Simulation summary

- tetragonal Ca$_{4}$Au$_{3}$Bi [I4/mmm]: r²SCAN+rVV10 elongation of the equilibrium shape 1, flatness of the equilibrium shape 1.02, mean surface energy of the equilibrium shape 0.79 J/m², formation energy of a 5 nm particle -0.678 eV per atom, sphericity of the equilibrium shape 0.94